First-principles data

| Crystal | Symmetry | System | Method | Result | experimental value |
|---|---|---|---|---|---|
| Ni3Sn-type InSc$_{3}$ | - | - | r2SCAN | G 43 GPa; E-modulus 107 GPa | - |
| ordered Hf$_{0.875}$Zr$_{0.125}$O$_{2}$ | P1 | V$_{Zr}$ center | r2SCAN with HSE06 band edges | spectral width of the emission at room temperature (e⁻ capture, initial q = -3) 0.78 eV | - |
| LaPdSb$_{2}$ | P4/nmm | (101)-oriented surface, Sb-terminated, with PdSb beneath | r2SCAN+rVV10 | surface energy σ 0.93 J/m2 | - |
| CuLaSi | P6$_{3}$/mmc | - | r2SCAN | formation energy from the elements -0.67 eV/atom | - |
| HoD3-type H$_{3}$Tm | - | - | HSE06 | σ$_{aa}$/τ at zero doping and T = 300 K 0.088 ×10¹⁸ per Ω m s; σ$_{aa}$/τ at zero doping and T = 600 K 0.71 ×10¹⁸ per Ω m s; σ$_{aa}$/τ at zero doping and T = 900 K 1.8 ×10¹⁸ per Ω m s; undoped conductivity σ along lattice vector c divided by scattering time τ at room temperature 0.089 ×10¹⁸ per Ω m s; undoped conductivity σ along lattice vector c divided by scattering time τ at 600 K 0.71 ×10¹⁸ per Ω m s; undoped conductivity σ along lattice vector c divided by scattering time τ at 900 K 1.8 ×10¹⁸ per Ω m s | - |
| GaMn$_{2}$Sn | P4/mmm | - | r2SCAN | max. atomic moment 3.60 μ_B; saturation magnetization 0.00 T; absolute DOS spin polarization at E$_{F}$ 0.00 %; energy change from FM to the most stable non-FM ordering -105.9 meV per magnetic atom | - |
| Sr4IrO6 | R-3c | - | r2SCAN | bulk modulus B 106 GPa | - |
| BiLaO$_{6}$Sr$_{2}$ | R$\bar{3}$ | - | r2SCAN | G 49.3 GPa; E-modulus 129 GPa; Poisson's ratio 0.30; ρ$_{calc}$ 6.36 g/cm³; B 107 GPa; A^U 0.54 | - |
| AgGaS$_{3}$Zn | Cm | F$_{S}$ center, site 2a at 0.5 0 0.7, in the growth that favours it most | r2SCAN with HSE06 band edges | formation energy at the VBM for charge state +1 0.09 eV; formation energy at the VBM for charge state -1 3.15 eV | - |
| InGa2AsSb2 | Imm2 | Si substituting for As, 11.1% Si | HSE06 | calculated width of the largest electronic gap close to E$_{F}$ 0.641 eV; calculated highest occupied to lowest unoccupied eigenvalue gap 0.000 eV | - |
| AlCuTe$_{2}$ | I$\bar{4}$2d | - | r2SCAN | a 6.044 angstrom; cell parameter along the c axis 11.99 angstrom | a = 5.96, c = 11.77 Å (chalcopyrite, 298 K) |
| C8H12ClNO6 | P-1 | - | r2SCAN+rVV10 | electron mass 4° off the [101] direction 13 m₀; m$_{e}$* at 17° from the (010) plane normal 22 m₀; electron mass 15° off the [1$\bar{1}$$\bar{1}$] direction 47 m₀ | - |